{"formula": "LiIn(CN2)2", "sg": "Pbcn", "xc": "r2SCAN meta-GGA", "vibrational entropy (50 K) [J/(mol K)]": 9.6, "vibrational entropy (100 K) [J/(mol K)]": 36.8, "vibrational entropy (200 K) [J/(mol K)]": 96.0, "vibrational entropy (298 K) [J/(mol K)]": 144.8, "vibrational entropy (600 K) [J/(mol K)]": 250.4, "vibrational entropy (1000 K) [J/(mol K)]": 339.2}
{"formula": "BiAl₂Se₄", "sg": "P4/nnc", "xc": "r2SCAN+rVV10", "vibrational entropy (50 K) [J/(mol K)]": 37.8, "vibrational entropy (100 K) [J/(mol K)]": 96.6, "vibrational entropy (200 K) [J/(mol K)]": 185.5, "vibrational entropy (298 K) [J/(mol K)]": 247.1, "vibrational entropy (600 K) [J/(mol K)]": 364.0, "vibrational entropy (1000 K) [J/(mol K)]": 452.2}